DFT results

## Bi₂Ba₃TeO₉ (P3̄c1, #165)
HSE06 results
calculated band gap Eg: 3.14 eV

## Mg₄CsSbAs₂ (P4/mmm, #123)
LDA results
average volume per atom: 27.1 Å^3/atom

## Mn₅MgI₁₂ (C2/m, #12)
r²SCAN+U+rVV10 results
modulus of the Mn atomic spin moment with SO coupling: 4.63 μ_B
total spin moment M_spin with spin–orbit coupling (SOC): 5.00 μB per formula unit

## ScVO4 (Cmcm)
r2SCAN results
me* (DOS): 1.3 m_e
effective density of states at the conduction band edge at room temperature: 3.8e+19 cm⁻³
ΔE to next CB: 0.36 eV
mh: 2.4 m_e
mh* (DOS): 8.3 m_e
effective valence band density of states (300 K): 6e+20 cm⁻³

## Zr2Ni9Ge (P4/mmm)
r2SCAN results
resistivity–mean free path product along the worst axis: 83.2 ×10⁻¹⁶ Ω m²

## MnCrSe4 (P2/m)
r²SCAN+rVV10 results
resistivity–mean free path product along the worst axis: 41.9 ×10⁻¹⁶ Ω m²
current spin polarization: 39 %

## HgCa₂Br₆ (C2/m, #12), 2D form, 4L
TASK results
surface ionization energy: 7.65 eV

## Zn₁₃Pt₂ (P1̄, #2)
r2SCAN results
remark: metallic, and in good metals electrons carry most of the heat
K/μ: 2.36
P-wave velocity VP: 3.86 km/s
sound velocity vT (shear mode): 2.01 km/s
mean sound velocity vm: 2.25 km/s
Debye temperature TD: 275 K
κL,min: 0.74 W/m·K